- VY₆O₁₂ (R-3): Meep, on r2SCAN wire-grid extinction ratio (ER) at λ = 193 nm 13.1 dB, WGP transmittance at 193 nm 48 %